According to r2SCAN, TiCo2Zn in P4/mmm, #123 has a Ti 3d contribution to N(E_F) in states per eV per Ti atom of 0.21, a Co 3d contribution to N(E_F) in states per eV per Co atom of 0.25 and a Zn 3d contribution to N(E_F) in states per eV per Zn atom of 0.014.
At the r2SCAN level, La2YRu in Cmcm shows a La 5d contribution to N(E_F) in states per eV per La atom of 0.70, a La 4f contribution to N(E_F) in states per eV per La atom of 0.079, an Y 4d contribution to N(E_F) in states per eV per Y atom of 0.60 and a Ru 4d contribution to N(E_F) in states per eV per Ru atom of 0.34.
According to r2SCAN, MnSn2 in I4/mcm, #140 has a Mn 3d contribution to N(E_F) in states per eV per Mn atom of 0.49, a Sn 5s contribution to N(E_F) in states per eV per Sn atom of 0.055 and a Sn 5p contribution to N(E_F) in states per eV per Sn atom of 0.29.